Sc3Zr5 (Cmmm) by r²SCAN → ρλ product along the least favorable axis 15.1 ×10⁻¹⁶ Ω m²
CaNi2GeAs (I4mm) by r²SCAN → colour parameter L* 69, CIELAB red-green coordinate a* 5, b* value -6, CIELAB chroma C* 8
TmOCl (R-3m) by r2SCAN+rVV10 (remark: 4f levels left out) → E_hull 0.0 meV atom⁻¹, mass per unit volume 6.69 g/cc
Ga4NAs3 (Amm2), Zn substituting for Ga (next to 2 N), 1 in 16 by r2SCAN+SOC (remark: doubtful: it includes the strain energy of another functional's geometry) → energy of substitution 0.04 eV
LaMnNP (P4/nmm), ferromagnetic by TM → calculated energy band gap 0.00 eV
CaRh3Si2 (Imma) by r²SCAN → ε2^inter(0.5 eV) 30, ε2^inter(0.75 eV) 20, ε2^inter(1 eV) 26, ε2^inter(1.25 eV) 21, ε2^inter(1.5 eV) 24, ε2^inter(2 eV) 15
Ta2Sb2S7 (Imm2), Br on the S site, crystallographic site 4d, (x, y, z) = (0, 0.39, 0.58) by HSE06 (remark: further charges may be stable) → charge-state transition level (1+/0) referenced to the VBM 0.64 eV, charge-state transition level (1+/0) under the CBM 0.01 eV
InAs/In0.25Al0.25Ga0.5Sb heterostructure on a (001) InAs substrate by HSE06 + spin-orbit coupling → CBO (In0.25Al0.25Ga0.5Sb relative to InAs) 1.10 eV, VBO (InAs relative to In0.25Al0.25Ga0.5Sb) -0.597 eV, calculated bandgap of InAs 0.300 eV, calculated bandgap of In0.25Al0.25Ga0.5Sb 0.801 eV
EuIn (P4/mmm) by r²SCAN → unscreened Drude ħω_p 4.23 eV, lowest-energy plasmon 10.53 eV, percentage of solar radiation absorbed by an opaque slab 41 %, daylight transmittance of a 10 nm film 21 %, mean interband ε″ (800–2500 nm) 25
Sr9Sn3O2 (P-3m1) by r²SCAN → pressure derivative of the band gap -36.5 meV/GPa, calculated dE_g/d ln V 1.40 eV, calculated direct-gap volume deformation potential aV 1.70 eV, bulk modulus −V(∂P/∂V) 38.4 GPa
CdSnSbAs (I2_12_12_1) by r2SCAN + spin-orbit coupling (remark: The undoped crystal's own electrons and holes change the coefficient by 10 μV/K or more up to 10¹⁹ per cm³ at 300 K, up to 10¹⁹ at 600 K and up to 10²⁰ at 900 K, and the second set's often at heavier doping and lower temperature too. Those values, of which some even have their sign reversed, hang on the gap, and on giving electrons and holes the same relaxation time. r2SCAN usually makes a gap too narrow. HSE06 gives these bands a gap of 0.01 eV) → S (undoped, 300 K) -61 μV K⁻¹, S (undoped, 600 K) -71 μV K⁻¹, S (undoped, 900 K) -81 μV K⁻¹
Ba2PdCuBi2 (P-6m2) by r2SCAN+rVV10 → Ba 5d partial density of states at the Fermi level per eV per Ba atom 0.14, Pd 4d partial density of states at the Fermi level per eV per Pd atom 0.23, Cu 3d partial density of states at the Fermi level per eV per Cu atom 0.10, Bi 6s partial density of states at the Fermi level per eV per Bi atom 0.011, Bi 6p partial density of states at the Fermi level per eV per Bi atom 0.39
Cs2SnI6 double perovskite by r2SCAN+rVV10 → DOS-weighted average phonon frequency ωav 69 cm-1, θD (from mean phonon frequency) 133 K, widest gap in the phonon density of states 26 cm-1, zero-point energy (ZPE) 12.9 meV atom⁻¹, specific heat at constant volume at 298 K 0.193 J/(g K)
CuMoO4-III (P-1) by GW (G₀W₀@r2SCAN) → Z factor at the valence band edge 0.66, quasiparticle weight at the conduction band minimum 0.66
Ag3CuIn4Te8 (P-4), Tl on the In site (site 2 of 3), on 1 of 8 sublattice sites by PBEsol → energy of substitution 0.63 eV
Si0.611C0.389:H glass (10 at.% H, density 2.130 g/cm³) by r2SCAN+rVV10 (remark: a learned potential made the glass; this method failed its lab check; its conductivities tend to be low) → Allen–Feldman thermal conductivity κAF at T = 100 K 0.332 W/mK, Allen–Feldman thermal conductivity κAF at T = 150 K 0.487 W/mK, Allen–Feldman thermal conductivity κAF at T = 200 K 0.590 W/mK, Allen–Feldman thermal conductivity κAF at T = 250 K 0.658 W/mK, Allen–Feldman thermal conductivity κAF at T = 400 K 0.762 W/mK, Allen–Feldman thermal conductivity κAF at T = 500 K 0.793 W/mK
Pnma Pd3B(010) on P3121 GaPO4(10-10) by r2SCAN+rVV10 with HSE06 band edges (remark: this method failed a lab check: a barrier's change between two metals on one substrate) → electron Schottky barrier 2.98 eV, hole Schottky barrier 3.73 eV
quadruple perovskite SrFe4Cu3O12, neutral O vacancy, simulation box of 40 atoms by r²SCAN (remark: doubtful) → electronic density of states near the Fermi level (within about 0.4 eV) 0.193 states/eV per atom, spin polarisation in the vicinity of the Fermi level 8.46 %, cell spin magnetic moment 28 μ_B, maximum atom-resolved spin moment 3.665 μ_B
Ag2MgSiTe4 (I-4), (102) facet by band alignment in G0W0 (on r2SCAN's bands) (remark: a learned potential puts a cut that couldn't be used 0.07 J/m² lower) → ionisation energy of the most stable surface (G₀W₀) 6.27 eV, depth of the G0W0 quasiparticle conduction band edge below the vacuum level 4.30 eV
InSiO3 (P-31m), Si vacancy by r2SCAN with HSE06 band edges (remark: further charges may be stable) → zero-phonon line for hole capture in charge state -3 2.25 eV, lattice reorganization energy λ (h⁺ capture, initial q = -3) 0.48 eV, average phonon energy ⟨ħω⟩ for hole trapping at a defect of charge -3 54 meV, S (Huang–Rhys, lower bound) for h⁺ capture at q = -3 8.8, classical NMP hole-capture barrier (initial charge state -3) 1.64 eV, photoluminescence peak energy for radiative recombination of a valence-band hole with the defect in charge state -3 1.77 eV
ScMg2CSb (P4/mmm) by r²SCAN → number of electrons in occupied 3d states per Sc atom 1.9, band center ε_3d − EF of occupied Sc states -2.67 eV, number of electrons in occupied 2p states per C atom 4.1, band center ε_2p − EF of occupied C states -2.23 eV, number of electrons in occupied 5s states per Sb atom 1.7, band center ε_5s − EF of occupied Sb states -9.73 eV
CaAu4Zn2Ga (R-3m) by r²SCAN → g(EF) 0.34 per eV per atom
MgPd3P (P2_1/m), (010) facet, 3.9 Å slab by vdW-DF-C09 → work function Φ 4.36 eV
Dy5Mg2 (I4/mmm) by PBEsol → E_form -0.03 eV per atom